DFT results

HSE run on orthorhombic RbLiGaF6 (Imma, #74) finished: maximum magnitude of the atomic-sphere moment μ(F) = 0.76 μ_B
HSE run on monoclinic Li4SnIrO6 (C2, #5) finished: maximum magnitude of the atomic-sphere moment μ(Ir) = 0.51 μ_B
HSE run on cubic Cs2AgRuCl6 (Fm-3m, #225) finished: maximum magnitude of the atomic-sphere moment μ(Ru) = 0.78 μ_B
HSE run on monoclinic Ce5N4F (C2/m, #12) finished: maximum magnitude of the atomic-sphere moment μ(Ce) = 0.92 μ_B